Calculated properties

μ-phase Ta$_7$Fe$_6$ | r²SCAN | cell volume (hexagonal axes, 39 atoms) 578.4 Å³
Hf$_4$InGa in Cmmm, #65 | GGA-PBEsol | cell volume 244.1 Å³ | number of formula units Z 2
NiO in Fm-3m, #225 | GGA-PBEsol (remark: not the ground state) | cell volume (Z = 4) 69.79 Å³
Ag$_8$Pb in I4/mmm, #139 | PET-OMat-S (machine-learned potential) | cell volume (18 atoms) 343.5 Å³
Ag$_4$Zn$_2$SnSiO$_8$ in P1, #1 | HSE06 | cell volume 227.3 Å³ | number of formula units Z 1
orthorhombic MoGe$_2$ | GGA-PBE | cell volume (12 atoms) 192.0 Å³
Sn$_3$S$_2$Se$_4$ in C2/m, #12 | PBE+D3(BJ) | cell volume 443.1 Å³ | number of atoms in the cell 18
AlLa$_3$Y$_2$ in P4/mmm, #123 | GGA-PBEsol | cell volume (6 atoms) 185.6 Å³
LaCuZn$_4$ in P-6m2, #187 | r²SCAN | cell volume 104.0 Å³ | number of formula units Z 1 | volume per atom 17.33 Å³
Ag16Cu8P8SeS31 in P1 | r²SCANh | cell volume 1282 Å³ | number of formula units Z 1 | volume per atom 20.03 Å³
Ti$_3$Mn$_2$H$_2$ in I4/mmm, #139 | GGA-PBEsol | cell volume 144.2 Å³ | number of formula units Z 2 | volume per atom 10.30 Å³
Ga$_5$Ge in Cmmm, #65 | GGA-PBEsol | cell volume 214.8 Å³ | number of atoms in the cell 12
SnTiO$_4$ in Pmn2$_1$, #31 | rigid-ion Morse (force field) | cell volume 134.4 Å³ | number of atoms in the cell 12
YAgTa$_2$Te$_6$ in P-1, #2 | r²SCAN+rVV10 | cell volume 1669 Å³ | number of formula units Z 6
LiN$_3$ in C2/m, #12 | B3LYP | cell volume (Z = 2) 90.80 Å³ | volume per atom 11.35 Å³
BeNiAl$_4$O$_8$ in R-3m, #166 | r²SCAN+U | cell volume (hexagonal axes, Z = 6) 745.9 Å³ | volume per atom 8.880 Å³
In2TeS2 in I41md | HSEsol | cell volume 621.4 Å³ | number of atoms in the cell 20
Ag$_2$UO$_4$ in I4/mmm, #139 | r²SCAN+D3(BJ) | cell volume (Z = 2) 212.8 Å³
Ga$_2$SiGeO$_6$ in P31m, #157 | HSE06 | cell volume 120.2 Å³ | number of atoms in the cell 10 | volume per atom 12.02 Å³
Li2VO3 in C2/m | r²SCAN+U | cell volume (Z = 4) 204.7 Å³
Zn3CoTe5 in P21/c | r²SCAN+rVV10 | cell volume 1927 Å³ | number of atoms in the cell 72 | volume per atom 26.77 Å³
ScCr$_2$AlO$_6$ in R3, #146 | GGA-PBEsol | cell volume (hexagonal axes) 292.6 Å³ | number of formula units Z 3
modified-fluorite RuO$_2$ | HSEsol | cell volume (Z = 4) 111.1 Å³
CsScW$_2$O$_8$ in P-3m1, #164 | r²SCAN | cell volume 240.4 Å³ | number of formula units Z 1 | volume per atom 20.03 Å³
Zr$_3$Ti$_3$Sn$_2$Si in P-62m, #189 | mBEEF | cell volume 175.6 Å³ | number of atoms in the cell 9 | volume per atom 19.51 Å³
2H-AlP | r²SCAN | cell volume 82.38 Å³ | number of atoms in the cell 4 | volume per atom 20.59 Å³
Nb$_2$Ir$_2$GaBi in I-42d, #122 | HSE12s | cell volume (Z = 4) 460.4 Å³
Mn$_2$Fe$_5$ in P-1, #2 | r²SCAN | cell volume 173.3 Å³ | number of atoms in the cell 14
PrNi2C2 in Fddd | GGA-PBE | cell volume (40 atoms) 488.0 Å³ | volume per atom 12.20 Å³
YCu in Pm-3m | LDA | cell volume (2 atoms) 38.62 Å³ | volume per atom 19.31 Å³
CsCl-type TlBr in Pm-3m | PET-MAD-S 1.6 (machine-learned potential) | cell volume 64.42 Å³ | number of atoms in the cell 2
SmIr2B2 in Fddd | r²SCAN | cell volume (40 atoms) 592.8 Å³ | volume per atom 14.82 Å³